Computed values

Compound	Symmetry	Functional	Result
C14 TiCr2	-	BLYP	cell volume (Z = 4) 166.2 Å³
hexagonal CaVIn9	P63/mmc	DFT (PBE)	volume of the unit cell 585.9 Å³; number of atoms in the cell 22